Calculated properties

- Al2PtFe (#123): r²SCAN unit-cell volume 51.03 Å³, number of atoms in the cell 4
- EuPd3 (Pm-3m): r²SCAN cell volume V (Z = 1) 71.64 Å³, volume per atom 17.91 Å³
- Ir2RhAl3 (Cmmm): HISS+SOC unit cell volume 156.8 Å³, number of formula units Z 2, volume per atom 13.06 Å³
- W2ThSiC (#63): r²SCAN unit cell volume 337.6 Å³, number of atoms in the cell 20
- TlRe8Ce8Ca7H48 (#216): r2SCAN+U cell volume V 3197 Å³, number of formula units Z 4, volume per atom 11.10 Å³
- WNbS2Te2 (#156): PBE+D3(BJ) conventional cell volume 127.0 Å³, number of formula units Z 1, volume per atom 21.17 Å³
- MgZnSiSe4 (C2/m): GGA-PBE unit cell volume (28 atoms) 683.0 Å³
- Hf3Ni7Si4 (C2/m): r²SCAN unit-cell volume (28 atoms) 364.6 Å³
- KGeIO6 (#149): r²SCAN volume of the unit cell (9 atoms) 132.0 Å³
- IrBi2Se5 (#11): HSE06+D3 unit cell volume 774.1 Å³, number of atoms in the cell 32, volume per atom 24.19 Å³
- Sn (#96): RPBE unit cell volume (12 atoms) 393.1 Å³
- face-centered cubic Ru: GGA-PBEsol cell volume (4 atoms) 53.13 Å³
- CsGeB3O7 (#33): BLYP cell volume 742.1 Å³, number of formula units Z 4
- rock-salt GeC: GFN1-xTB (tight binding) cell volume V 85.11 Å³, number of atoms in the cell 8
- BaGeTeO6 (#149): GGA-PBE unit-cell volume (Z = 1) 136.5 Å³
- Ag3Na3Sb2 (#166): r²SCAN unit cell volume (hexagonal axes) 620.1 Å³, number of formula units Z 3, volume per atom 25.84 Å³
- Li8Te3O (#221): RPBE unit cell volume 234.7 Å³, number of formula units Z 1
- Zr2N2O (#139): r²SCAN unit cell volume (Z = 2) 178.2 Å³, volume per atom 17.82 Å³
- Be4Rh5Ge (#129): r²SCAN unit cell volume 224.2 Å³, number of atoms in the cell 20
- WTi2 (#164): rev-vdW-DF2 conventional cell volume (Z = 1) 48.47 Å³
- BiSrO2Br (#63): GGA-PBEsol volume of the conventional unit cell (Z = 4) 412.8 Å³, volume per atom 20.64 Å³
- low-temperature 4H-MnSrO3: HSE volume of the unit cell (Z = 8) 463.2 Å³
- GaYN2 (#164): MN15 volume of the conventional unit cell (Z = 3) 140.9 Å³
- Ti5CSb3 (#193): r²SCAN cell volume V 302.9 Å³, number of formula units Z 2, volume per atom 16.83 Å³
- BiCmV2O8 (#119): r²SCAN unit cell volume 343.0 Å³, number of atoms in the cell 24
- ScRh3B (Pmmm): GGA-PBEsol cell volume V 1085 Å³, number of formula units Z 16
- AlAgCs2Br6 (#225): GGA-PBE volume of the conventional unit cell 1311 Å³, number of formula units Z 4, volume per atom 32.76 Å³
- NaSbS2 (#13): r²SCAN cell volume (8 atoms) 190.5 Å³
- merenskyite (PdTe2): TM unit cell volume (3 atoms) 72.06 Å³
- Ti4K3F18 (#146): r²SCAN cell volume (hexagonal axes, 75 atoms) 1116 Å³
- B7P2AsSb4 (#160): GGA-PBEsol unit cell volume (hexagonal axes, 42 atoms) 650.3 Å³, volume per atom 15.48 Å³
- Pt3AgCa2 (#166): HISS unit cell volume (hexagonal axes) 348.8 Å³, number of formula units Z 3, volume per atom 19.38 Å³